Computed values

- Ca6S5Se (C2/m, monoclinic), -3% uniaxial strain along [100], other dimensions held: PBEsol wavenumber of the lowest-lying optical phonon at the Brillouin zone centre (negative if imaginary) 127.0 cm-1, ⟨ε_∞⟩ 5.413, n_∞ (orientational average) 2.327
- OsBeSi (Fdd2): r2SCAN density 11.10 g/cm^3, energy relative to competing phases -113 meV atom⁻¹, cohesive energy (E_coh) 6.04 eV per atom
- KBa2PaS5 (Immm, orthorhombic): r2SCAN+rVV10 main component V_zz of the EFG tensor at K 1.04 ×10²¹ V/m², asymmetry parameter of the electric field gradient at K 0.57, K NQCC (absolute value) 1.52 MHz, max. NQR freq. (K) 0.801 MHz, main component V_zz of the EFG tensor at Ba -7.06 ×10²¹ V/m², asymmetry parameter of the electric field gradient at Ba 0.44
- NiAs-type magnesium telluride (P6_3/mmc, hexagonal), self-trapped electron: r2SCAN+rVV10 (remark: no self-trapped carrier was found) self-trapping energy 0.00 eV
- Ca4Ag (I4/m, tetragonal): PBEsol volume per atom 33.9 Å3/atom
- RhGa2Al6 (P-62m): r2SCAN closest Rh–Al contact distance 2.52 Å, closest Ga–Al contact distance 2.59 Å
- La3Ru2Au (P4/mmm, tetragonal): r2SCAN Drude plasma energy ħΩ_p 3.51 eV, root-mean-square Fermi velocity 5.80 ×10⁵ m/s, resistivity–mean free path product (ρλ) 24.1 ×10⁻¹⁶ Ω m², ω_p,min 3.46 eV, maximum plasma frequency 3.61 eV, ρ × λ (best axis) 22.3 ×10⁻¹⁶ Ω m²
- ordered MgSe0.8Te0.2 (R3m, rhombohedral): r2SCANh+SOC calculated minimum direct band gap 2.385 eV
- K2LaPuSe4 (P2/m, monoclinic): r2SCAN+rVV10 electron mass parallel to the b-axis 7.0 m₀, electron effective mass m_e* at 5° from a 9.4 m₀, effective electron mass at 5° to the ab-plane normal 48 m₀
- TiTa4W (C2/m): r2SCAN closest Ta–W contact distance 2.73 Å, closest Ti–W contact distance 2.83 Å
- Gd2Ti2O7 (Fd-3m): r2SCAN shear modulus 107 GPa, tensile modulus 273 GPa
- BeCdGe2P4 (I-4, tetragonal), Li substituting for Be, in the growth that favours it most: r2SCAN with HSE06 band edges midgap formation energy 0.21 eV
- ScGaAl6 (Cmmm, orthorhombic): r2SCAN orbital-resolved DOS at E_F for Sc 3d (eV⁻¹ per Sc atom) 0.64, orbital-resolved DOS at E_F for Ga 4s (eV⁻¹ per Ga atom) 0.068, orbital-resolved DOS at E_F for Ga 4p (eV⁻¹ per Ga atom) 0.29, orbital-resolved DOS at E_F for Al 3p (eV⁻¹ per Al atom) 0.22
- C16H14BN6Tl (P21): r2SCAN+rVV10 calculated minimum direct band gap 3.29 eV, calculated E_g^SOC 3.24 eV
- Ag3Rh (P6_3/mmc, hexagonal): HSE06 electronic density of states near the Fermi level (within about 0.2 eV) 0.344 states/eV per atom
- SrYGa3O7 (Cmm2), holes: r2SCAN with spin–orbit coupling maximum S²σ/τ at 300 K 11 ×10¹⁰ W/(m K² s), maximum S²σ/τ at 600 K 13 ×10¹⁰ W/(m K² s), maximum S²σ/τ at 900 K 13 ×10¹⁰ W/(m K² s)
- CdHgZn5Te7 (R3m, rhombohedral): N12 calculated electronic band gap 0.42 eV
- La6Ge3S14 (P3, trigonal): r2SCAN with spin–orbit coupling intrinsic carrier concentration at 900 K 3.3e+16 cm⁻³
- MgHg2 (I4/mmm, tetragonal): r2SCAN interband ε_2 at 0.5 eV 50, interband ε_2 at 0.75 eV 41, interband ε_2 at 1 eV 50, interband ε_2 at 1.25 eV 50, interband ε_2 at 1.5 eV 47, interband ε_2 at 2 eV 24
- Bi2Sb2Te3 (R-3m, rhombohedral): r2SCAN+rVV10 volume per atom 33.4 Å3/atom
- Na2Ga2GeS6 (Fdd2, orthorhombic): DD-RSH-CAM with spin-orbit coupling calculated DD-RSH-CAM E_g(min. direct) − E_g(fundamental) 0.00 eV
- CoSi2(110) contact to Si(110) with arsenic substituted for silicon at the interface, 1.59×10¹⁴ per cm²: HSE06 (remark: an idealized interface; the same calculation in r2SCAN failed its lab check) electron injection barrier at the contact 0.25 eV, p-type SBH 0.90 eV
- Cs2H2FCl3 (Fmm2): PBEsol ⟨ε_∞⟩ 2.446, n_∞ (orientational average) 1.564
- TiSnS4 (P3m1, trigonal), -3% biaxial strain in the (0001) plane: r2SCAN+rVV10 energy relative to the unstrained structure 22.46 meV atom⁻¹, ⟨σ_∥⟩ (tension positive) -5.885 GPa
- D03 Cu3Al, Cr substituting for Al, 1 in 8: WC (remark: doubtful: it includes the strain energy of another functional's geometry) substitutional energy 1.70 eV
- Co5Al (P-62m, hexagonal): r2SCAN closest Co–Al contact distance 2.50 Å, nearest-neighbour spacing d(Co–Co) 2.50 Å
- Zn4Ga (R-3m): r2SCAN hyperbolic spectral bandwidth Δ(ħω) 0.00 eV, interband ε_2 averaged over 800–2500 nm 40
- Gd(SH)3 (P6_3/m, hexagonal): r2SCAN closest H–S contact distance 1.34 Å, closest Gd–S contact distance 2.91 Å
- La2TaMoN5 (P21): r2SCAN DOS at the Fermi level 0.11 per eV per atom
- Y2Ga (Pmmn): r2SCAN DOS at the Fermi level 0.53 per eV per atom
- Ti2Pd2GaBi (I-42d, tetragonal): HSE03 calculated minimum direct band gap 0.562 eV
- Fr3KPo2 (P-4m2): HSE06 calculated electronic band gap 1.64 eV